Computed values

Calculations on Fe68P14Mo12C6 glass with r2SCAN (remark: a learned potential made the glass) yield a density of 7.486 g/cm³, a mean coordination of 11.9, a mean bond length of 2.577 Å and a formation energy of 0.0360 eV/atom. With r2SCAN, we obtain for intermetallic Pt8Pd (I4/mmm) a density of 20.19 g/cm³, a mean distance to the nearest neighbour of 2.776 Å, a lattice constant a of 8.345 Å, a lattice constant c of 3.937 Å and a mean distance from the Pd site to its 12 nearest neighbours of 2.779 Å. Calculations on Sr2CeO4 (strontium cerium oxide) (Pbam) with r2SCAN+rVV10 yield a density of 5.57 g/cm³, an energy above competing phases of -32 meV/atom and a cohesive energy of 6.19 eV/atom. Calculations on amorphous ZrO2-La2O3-HfO2-Al2O3 (molar ratio 55.1:14.4:25.1:5.4) with r2SCAN+rVV10 (remark: a learned potential made the glass) yield a density of 6.205 g/cm³, a Young's modulus of 111.469 GPa, a mean coordination of the cations of 6.248, a mean bond length of 2.197 Å and a formation energy of -3.667 eV/atom. With r2SCAN+rVV10, we obtain for Bi (Im-3m) a density of 11.32 g/cm³, an energy above competing phases of 189 meV/atom, a cohesive energy of 2.34 eV/atom and a states at Fermi level of 0.62 per eV per atom. As measured, Bi (A7, R-3m) has a density of 9.79 g/cm³ (298 K). As measured, Bi (R-3m) has a cohesive energy of 2.15 eV per atom (0 K). Calculations on intermetallic Fe3Ni4 (I4/mmm) with r2SCAN (remark: elastically unstable) yield a density of 8.53 g/cm³. Calculations on Co57B31Sc12 glass with r2SCAN (remark: a learned potential made the glass) yield a density of 6.848 g/cm³ and a formation energy of -0.161 eV/atom. Calculations on orthorhombic BiMnO3 with r2SCAN+rVV10 yield a density of 8.81 g/cm³, an energy above competing phases of 32 meV/atom, a cohesive energy of 4.65 eV/atom and a states at Fermi level of 0.14 per eV per atom. Measurements on BiMnO3 (perovskite) find a density of 8.43 g/cm³ (from unit-cell volume). With r2SCAN+rVV10, we obtain for amorphous Ge26Te39Se35 (remark: a learned potential made the glass) a density of 4.869 g/cm³, a Young's modulus of 18.261 GPa, a mean coordination of 2.557, a mean bond length of 2.529 Å and a formation energy of -0.064 eV/atom. Calculations on pyrite-type CdS2 with r2SCAN+rVV10 yield a density of 4.66 g/cm³, an energy above competing phases of 20 meV/atom and a cohesive energy of 3.00 eV/atom. With r2SCAN, we obtain for Sc2InO (scandium indium oxide) (P63/mmc) a density of 5.47 g/cm³, an energy above competing phases of 93 meV/atom, a cohesive energy of 5.15 eV/atom and a states at Fermi level of 0.26 per eV per atom. With r2SCAN, we obtain for Pt2Mo-type MoNi2 a density of 9.828 g/cm³, a mean distance to the nearest neighbour of 2.524 Å, a lattice constant a of 2.592 Å, a lattice constant b of 3.641 Å, a lattice constant c of 7.637 Å and a mean distance from Mo to its 12 nearest neighbours of 2.575 Å. With r2SCAN, we obtain for intermetallic Pd6In3Ti2Ga (Cmmm) a density of 9.697 g/cm³, a mean distance to the nearest neighbour of 2.707 Å, a lattice constant a of 4.500 Å, a lattice constant b of 13.46 Å, a lattice constant c of 6.496 Å and a mean distance from the Ti site to its 8 nearest neighbours of 2.663 Å. Calculations on Mg6B14O26(SO4) (F23) with r2SCAN yield a density of 2.97 g/cm³, an energy above competing phases of 36 meV/atom and a cohesive energy of 6.25 eV/atom. Calculations on Zr7WN8 (zirconium tungsten nitride) (Fm-3m) with r2SCAN yield a density of 8.24 g/cm³, a cohesive energy of 7.06 eV/atom and a states at Fermi level of 0.369 per eV per atom. With r2SCAN, we obtain for BeB2N2 (R-3m) a density of 3.19 g/cm³, an energy above competing phases of 534 meV/atom and a cohesive energy of 5.77 eV/atom. Calculations on MnSO4 (Cmcm) with r2SCAN+U yield a density of 3.44 g/cm³ and an energy above competing phases of -140 meV/atom. Measurements on it find a density of 3.46 g/cm³ (α, X-ray density, from lattice constants). With revTPSS, we obtain for Nb2RuB2 (niobium ruthenium boride) (P4/mnc) a density of 8.74 g/cm³ and a states at Fermi level of 0.58 per eV per atom. Calculations on intermetallic ScCo2Sn (Fm-3m) with r2SCAN yield a density of 7.78 g/cm³, a cohesive energy of 4.55 eV/atom and a states at Fermi level of 0.257 per eV per atom. With r2SCAN+U, we obtain for RaCoO3 (radium cobalt oxide) (P63/mmc) a density of 7.89 g/cm³ and a formation energy with spin-orbit coupling of -1.898 eV/atom. With PBEsol, we obtain for intermetallic Zr3Zn (Pm-3m) a density of 7.14 g/cm³, an energy above competing phases of -5 meV/atom and a states at Fermi level of 0.77 per eV per atom. With r2SCAN+rVV10, we obtain for amorphous Hf0.48Y0.2Al0.17La0.15O0.7N0.7 (remark: a learned potential made the glass) a density of 7.34 g/cm³. Calculations on intermetallic La2Ni2Ga (P4/mbm) with r2SCAN (remark: elastically unstable) yield a density of 7.30 g/cm³. Calculations on HfWRe2N6 (hafnium tungsten rhenium nitride) (Amm2) with r2SCAN yield a density of 11.91 g/cm³, an energy above competing phases of -113 meV/atom and a cohesive energy of 6.58 eV/atom.